Calculated properties

With r2SCAN meta-GGA, we obtain for La2Y2In (space group R-3m) an imaginary part of the dielectric constant due to interband transitions at 0.5 eV of 61, an imaginary part of the dielectric constant due to interband transitions at 0.75 eV of 40, an imaginary part of the dielectric constant due to interband transitions at 1 eV of 26, an imaginary part of the dielectric constant due to interband transitions at 1.25 eV of 30, an imaginary part of the dielectric constant due to interband transitions at 1.5 eV of 29 and an imaginary part of the dielectric constant due to interband transitions at 2 eV of 27.